Computed values

Formula & Symmetry & Functional & Result \\
\hline
Rb2TlAlCl6 & P21/c & r2SCAN+rVV10 & main component V$_{zz}$ of the EFG tensor at Rb -2.12 ×10²¹ V/m²; quadrupole asymmetry parameter for rubidium 0.25; magnitude of e²qQ/h at the Rb site 6.84 MHz; highest Rb NQR frequency 3.46 MHz; main component V$_{zz}$ of the EFG tensor at Tl 1.80 ×10²¹ V/m²; quadrupole asymmetry parameter for thallium 0.44 \\
calcium scandium germanate & Ia$\bar{3}$d & r²SCAN & main component V$_{zz}$ of the EFG tensor at O 9.24 ×10²¹ V/m²; quadrupole asymmetry parameter for oxygen 0.13; magnitude of e²qQ/h at the O site 5.72 MHz; highest O NQR frequency 1.71 MHz \\
Cs2Sn2Sb2Te & C2/m & r2SCAN+rVV10 & main component V$_{zz}$ of the EFG tensor at Sb 12.2 ×10²¹ V/m²; quadrupole asymmetry parameter for antimony 0.57; magnitude of e²qQ/h at the Sb site 161 MHz; highest Sb NQR frequency 45.7 MHz; main component V$_{zz}$ of the EFG tensor at Te 67.6 ×10²¹ V/m²; quadrupole asymmetry parameter for tellurium 0.14 \\
YAgAu$_2$Al$_2$ & P$\bar{3}$m1 & r²SCAN & main component V$_{zz}$ of the EFG tensor at Y -1.83 ×10²¹ V/m²; quadrupole asymmetry parameter for yttrium 0.00; quadrupole asymmetry parameter for silver 0.00; main component V$_{zz}$ of the EFG tensor at Al 2.14 ×10²¹ V/m²; quadrupole asymmetry parameter for aluminum 0.00 \\
NiPd$_3$Cu$_4$ & Immm & r²SCAN & main component V$_{zz}$ of the EFG tensor at Ni 1.89 ×10²¹ V/m²; quadrupole asymmetry parameter for nickel 0.39; magnitude of e²qQ/h at the Ni site 7.41 MHz; highest Ni NQR frequency 3.80 MHz \\
LaRu2Al2B & P4/mmm & r²SCAN & main component V$_{zz}$ of the EFG tensor at B 1.65 ×10²¹ V/m²; quadrupole asymmetry parameter for boron 0.00; magnitude of e²qQ/h at the B site 1.62 MHz; highest B NQR frequency 0.811 MHz \\
Ca$_3$Pd$_7$P$_2$ & Cmmm & r²SCAN & main component V$_{zz}$ of the EFG tensor at P -0.94 ×10²¹ V/m²; quadrupole asymmetry parameter for phosphorus 0.44 \\
W$_5$Mo$_6$Cr & Immm & r²SCAN & main component V$_{zz}$ of the EFG tensor at Cr -0.14 ×10²¹ V/m²; quadrupole asymmetry parameter for chromium 0.12; magnitude of e²qQ/h at the Cr site 0.495 MHz; highest Cr NQR frequency 0.248 MHz \\
Ca2PuO6 & Pnnm & r²SCAN & main component V$_{zz}$ of the EFG tensor at Ca 1.23 ×10²¹ V/m²; quadrupole asymmetry parameter for calcium 0.45; magnitude of e²qQ/h at the Ca site 1.21 MHz; highest Ca NQR frequency 0.255 MHz \\
MgHf2ZrRh4 & R-3m & r²SCAN & main component V$_{zz}$ of the EFG tensor at Mg 0.16 ×10²¹ V/m²; quadrupole asymmetry parameter for magnesium 0.00; magnitude of e²qQ/h at the Mg site 0.761 MHz; highest Mg NQR frequency 0.228 MHz; main component V$_{zz}$ of the EFG tensor at Hf 0.83 ×10²¹ V/m²; quadrupole asymmetry parameter for hafnium 0.00 \\
NpHfN$_2$Te & P2$_1$/m & r²SCAN & main component V$_{zz}$ of the EFG tensor at Hf 30.0 ×10²¹ V/m²; quadrupole asymmetry parameter for hafnium 0.30; magnitude of e²qQ/h at the Hf site 2444 MHz; highest Hf NQR frequency 519 MHz; main component V$_{zz}$ of the EFG tensor at Te -5.79 ×10²¹ V/m²; quadrupole asymmetry parameter for tellurium 0.56 \\
Y$_3$AuC & Pnma & r²SCAN & main component V$_{zz}$ of the EFG tensor at C 0.42 ×10²¹ V/m²; quadrupole asymmetry parameter for carbon 0.78 \\
Ti3Zn2In & P4/mmm & r²SCAN & main component V$_{zz}$ of the EFG tensor at Zn -4.83 ×10²¹ V/m²; quadrupole asymmetry parameter for zinc 0.00; magnitude of e²qQ/h at the Zn site 14.3 MHz; highest Zn NQR frequency 4.28 MHz; main component V$_{zz}$ of the EFG tensor at In -11.9 ×10²¹ V/m²; quadrupole asymmetry parameter for indium 0.00 \\
In$_3$Ga$_8$Sn & P3m1 & r²SCAN & main component V$_{zz}$ of the EFG tensor at Sn -3.76 ×10²¹ V/m²; quadrupole asymmetry parameter for tin 0.00 \\
ZrVNi & Imma & r²SCAN & main component V$_{zz}$ of the EFG tensor at Zr -3.40 ×10²¹ V/m²; quadrupole asymmetry parameter for zirconium 0.79; magnitude of e²qQ/h at the Zr site 14.5 MHz; highest Zr NQR frequency 3.97 MHz; main component V$_{zz}$ of the EFG tensor at V 2.20 ×10²¹ V/m²; quadrupole asymmetry parameter for vanadium 0.97 \\
CsTl2CdF5 & Immm & r²SCAN & main component V$_{zz}$ of the EFG tensor at Cd -1.64 ×10²¹ V/m²; quadrupole asymmetry parameter for cadmium 0.46 \\